When monoclinic ScAsS [C2/m] is calculated with r²SCAN, the cell volume V is 237.6 Å³ and the number of formula units Z is 4.
When CsSbH [C2/m] is calculated with r²SCAN+rVV10, the cell volume V is 484.8 Å³, the number of formula units Z is 4 and the volume per atom is 40.40 Å³.
When tetragonal Gd2Ag2In [P4/mbm] is calculated with HSEsol, the cell volume V is 239.2 Å³ and the number of atoms in the cell is 10.
When stannite Cu2CoSiS4 is calculated with GGA-PBEsol, the cell volume V is 269.2 Å³, the number of atoms in the cell is 16 and the volume per atom is 16.82 Å³.
We ran r²SCAN+rVV10 on rhombohedral RbBiS2 [R-3m] and found that its cell volume V (hexagonal axes) is 340.2 Å³, its number of formula units Z is 3 and its volume per atom is 28.35 Å³.
When Heusler YPd2Pb [Fm-3m] is calculated with r²SCAN, the cell volume V is 320.3 Å³ and the number of formula units Z is 4.
We ran r²SCAN+rVV10 on tetragonal Ti2Au2Cu2InAl [P-4m2] and found that its cell volume V is 125.1 Å³, its number of atoms in the cell is 8 and its volume per atom is 15.63 Å³.
When tetragonal NiOBr [P4/nmm] is calculated with r²SCAN+U+rVV10, the cell volume V is 89.82 Å³ and the number of formula units Z is 2.
We ran r²SCAN on cubic Fe15Ni [Pm-3m] and found that its cell volume V is 186.1 Å³ and its number of atoms in the cell is 16.
We ran GGA-PBE on ε-FeSi [P213] and found that its cell volume V is 87.92 Å³, its number of atoms in the cell is 8 and its volume per atom is 10.99 Å³.
We ran MACE-MPA-0+D3(BJ) (machine-learned potential) on MgCd3Se2S2 [Pm] and found that its cell volume V is 210.8 Å³ and its number of atoms in the cell is 8.
We ran GGA-PBE on monoclinic In4AlSb5 [Cm] and found that its cell volume V is 695.7 Å³ and its number of formula units Z is 2.
When half-Heusler VNiSb is calculated with r²SCAN, the cell volume V (Z = 4) is 202.0 Å³ and the volume per atom is 16.83 Å³.
We ran r²SCAN on orthorhombic Ho2ScIr2Si3 [Cmcm] and found that its cell volume V is 577.9 Å³ and its number of formula units Z is 4.
We ran rev-vdW-DF2 on monoclinic NaTl4Br3I2 [C2/m] and found that its cell volume V (Z = 2) is 758.5 Å³.
We ran GGA-PBE on tetragonal EuNi2GaSi [I4mm] and found that its cell volume V (Z = 2) is 167.1 Å³.
When monoclinic RuAgCu2 [P2/m] is calculated with MACE-MPA-0 (machine-learned potential), the cell volume V (4 atoms) is 56.58 Å³ and the volume per atom is 14.14 Å³.
When hexagonal VCr2H5 [P63/mmc] is calculated with r²SCAN, the cell volume V (Z = 2) is 105.1 Å³ and the volume per atom is 6.570 Å³.
When hexagonal CdSe [P63mc] is calculated with r²SCAN, the cell volume V is 230.5 Å³ and the number of atoms in the cell is 8.
When orthorhombic TiPd3Si3 [Pnma] is calculated with r²SCAN, the cell volume V is 420.8 Å³ and the number of atoms in the cell is 28.
When orthorhombic CuAuSn8 [C222] is calculated with DFT-LDA, the cell volume V is 471.8 Å³ and the number of formula units Z is 2.
When La4Rh2Ag [Cc] is calculated with r²SCAN, the cell volume V is 767.8 Å³ and the number of formula units Z is 4.
When AgCuAl4 [P4/mcc] is calculated with vdW-DF-cx, the cell volume V is 196.1 Å³ and the number of formula units Z is 2.
When ZrIrZnAl [F-43m] is calculated with r²SCANh, the cell volume V (16 atoms) is 253.3 Å³.